Task: estimate the HSE06 result for La<sub>6</sub>BiSe<sub>8</sub> (space group Fm-3m, cubic).
Answer: theoretical band-gap energy 0.00 eV

Q: What does HSE06 give for Na<sub>2</sub>UO<sub>4</sub> (sodium monouranate) (space group P2/m, monoclinic)?
A: The theoretical band-gap energy is 2.60 eV.

Task: estimate the HSE06 result for LaScAuSi2 (space group I-4m2).
Answer: theoretical band-gap energy 0.00 eV

Task: estimate the HSE06 result for Rb2LiTiSb2 (space group Ibam).
Answer: theoretical band-gap energy 1.46 eV

Q: What does HSE06 give for W<sub>2</sub>VMoC<sub>4</sub> (space group R3m, rhombohedral)?
A: The theoretical band-gap energy is 0.00 eV.

Task: estimate the HSEsol result for ordered Hf<sub>0.125</sub>Ti<sub>0.875</sub>O<sub>2</sub> (space group P1, triclinic) (+1% uniaxial strain along [001]).
Answer: theoretical band-gap energy 3.87 eV

Task: estimate the HSE06 result for Pt<sub>2</sub>AgIn (space group P4/mmm, tetragonal).
Answer: theoretical band-gap energy 0.00 eV

Q: What does r2SCAN give for VCo<sub>2</sub>Ga<sub>3</sub> (space group P4/mmm, tetragonal)?
A: The theoretical band-gap energy is 0.00 eV.

Q: What does r2SCAN give for La<sub>3</sub>Pd<sub>2</sub>Sn<sub>2</sub> (space group Pbcm, orthorhombic)?
A: The theoretical band-gap energy is 0.00 eV.

Task: estimate the HSE06 result for ZrO(SO<sub>4</sub>) (zirconyl sulfate) (space group Pnma, orthorhombic).
Answer: theoretical band-gap energy 5.38 eV

Task: estimate the LDA result for Sr<sub>3</sub>Sc<sub>2</sub>O<sub>5</sub>Te (space group P4/mmm, tetragonal).
Answer: theoretical band-gap energy 2.03 eV

Q: What does DD-r2SCANH give for Ga<sub>2</sub>Al<sub>3</sub>P<sub>3</sub>As<sub>2</sub> (space group Imm2, orthorhombic) (on the lattice of Ga2Al3P3Sb2)?
A: The theoretical band-gap energy is 2.26 eV.